r²SCAN predicts that Y2AlSi2 (Immm, orthorhombic) has a root mean square Fermi velocity of 5.20 10⁵ m/s.
r²SCAN predicts that Ta4CN (C2/m, monoclinic) has a root mean square Fermi velocity of 6.54 10⁵ m/s, a plasma frequency along the a axis of 5.93 eV, an ωp,b of 5.21 eV and a c-axis plasma frequency of 5.48 eV.